With PBEsol, we obtain for rhombohedral SrNiCuSi (space group R3m, No. 160) a conventional cell volume (hexagonal axes) of 222.9 Å³, a number of formula units Z of 3 and a volume per atom of 18.57 Å³.
Calculations on YScO3 (space group P63/mmc) with PBE yield a unit cell volume of 137.3 Å³, a number of formula units Z of 2 and a volume per atom of 13.73 Å³.
With r2SCAN, we obtain for triclinic K₂Li₂PbO₄ (space group P-1, No. 2) a volume of the conventional unit cell (18 atoms) of 280.8 Å³.
With PET-OMAD-S (machine-learned potential), we obtain for orthorhombic CaMgC₄ (space group Cmmm, No. 65) a unit-cell volume of 178.0 Å³ and a number of formula units Z of 2.
With PBEsol, we obtain for orthorhombic BeHgZn₂Se₂Te₂ (space group Pmm2, No. 25) a volume of the conventional unit cell of 199.5 Å³ and a number of formula units Z of 1.
Calculations on Cu4NiGa3Te8 (space group P-4) with r2SCAN yield a unit cell volume (16 atoms) of 425.1 Å³ and a volume per atom of 26.57 Å³.
With r2SCAN, we obtain for orthorhombic Mg₂AgAu₅ (space group Pbam, No. 55) a cell volume V of 277.0 Å³, a number of atoms in the cell of 16 and a volume per atom of 17.31 Å³.
With PBEsol, we obtain for FeSi-type PtAl a volume of the conventional unit cell (Z = 4) of 115.4 Å³.
Calculations on orthorhombic InRuIrSn (space group Imm2, No. 44) with SevenNet-l3i5 (machine-learned potential) yield a conventional cell volume (Z = 2) of 137.7 Å³.
With LDA, we obtain for tetragonal tungsten diphosphide (WP₂) (space group I4/mmm, No. 139) a cell volume V (Z = 2) of 79.38 Å³.
Calculations on orthorhombic Ti₃PtN (space group Pmmm, No. 47) with r2SCAN yield a volume of the conventional unit cell of 67.67 Å³, a number of formula units Z of 1 and a volume per atom of 13.54 Å³.
Calculations on trigonal CaZn₂As₂ (space group P-3m1, No. 164) with r2SCAN yield a unit-cell volume (Z = 1) of 104.4 Å³ and a volume per atom of 20.87 Å³.
Calculations on NiFeSe4 (space group C2/m) with r²SCAN+rVV10 yield a unit cell volume of 223.3 Å³ and a number of atoms in the cell of 12.
Calculations on orthorhombic Rb₂PtBrCl₂I (space group Amm2, No. 38) with r2SCAN yield a cell volume V of 500.9 Å³ and a number of formula units Z of 2.
With r²SCAN+rVV10, we obtain for alpha-quartz GeO2 (space group P3121) a unit-cell volume (9 atoms) of 118.7 Å³.
With PBEsol, we obtain for tetragonal Na₄OBr₂ (space group I4/mmm, No. 139) a unit cell volume of 300.0 Å³, a number of formula units Z of 2 and a volume per atom of 21.43 Å³.